Calculated properties

At the PET-OMAD-S (machine-learned potential) level, monoclinic Ca2Al4SeS7 (space group Pm, #6) shows a unit cell volume of 303.3 Å³, a number of atoms in the cell of 14 and a volume per atom of 21.67 Å³.
At the SevenNet-0 (machine-learned potential) level, orthorhombic Pb2MgS3 (space group Amm2, #38) shows a unit cell volume of 606.6 Å³ and a number of formula units Z of 4.
According to r²SCAN, chalcopyrite ZnSiAs2 (space group I-42d) has a unit cell volume of 343.4 Å³, a number of formula units Z of 4 and a volume per atom of 21.46 Å³.
According to PET-MAD-S 1.6 (machine-learned potential), orthorhombic TiSe2 (space group Pbcn, #60) has a unit cell volume (Z = 4) of 266.2 Å³.
According to r2SCAN+U, monoclinic SrLa2MoO6 (space group P21/c, #14) has a unit cell volume of 299.2 Å³ and a number of atoms in the cell of 20.
At the HSE level, orthorhombic GaAl3P3Sb (space group Amm2, #38) shows a unit cell volume of 360.4 Å³ and a number of formula units Z of 2.
At the GGA-PBEsol level, rhombohedral CuYOS (space group R3m, #160) shows a unit cell volume (hexagonal axes) of 189.3 Å³ and a number of formula units Z of 3.
According to PET-MAD-S 1.6 (machine-learned potential), rhombohedral CsRb2BiF6 (space group R3, #146) has a unit cell volume (hexagonal axes, Z = 3) of 701.5 Å³ and a volume per atom of 23.38 Å³.
At the r2SCAN+rVV10 level, monoclinic Rb2NpSbTe4 (space group P2/m, #10) shows a unit cell volume (Z = 1) of 303.5 Å³ and a volume per atom of 37.94 Å³.
According to GGA-PBE, cubic TmLuPtAu (space group F-43m, #216) has a unit cell volume of 340.0 Å³ and a number of atoms in the cell of 16.
At the optB86b-vdW level, cubic Cr3Si (space group Pm-3n, #223) shows a unit cell volume (Z = 2) of 90.18 Å³.
According to GGA-PBEsol, CsLaPbF6 (space group P3) has a unit cell volume (Z = 1) of 150.9 Å³.
According to HSE, Ti3Al (space group P63/mmc) has a unit cell volume (8 atoms) of 131.4 Å³.
At the r2SCAN+rVV10 level, hexagonal MoVSe4 (space group P-6m2, #187) shows a unit cell volume of 123.6 Å³ and a number of formula units Z of 1.
According to r²SCAN, tetragonal KAgSn3 (space group I4mm, #107) has a unit cell volume of 287.5 Å³ and a number of atoms in the cell of 10.
According to r²SCAN, Ti4S5 (space group I4/m) has a unit cell volume of 296.3 Å³ and a number of atoms in the cell of 18.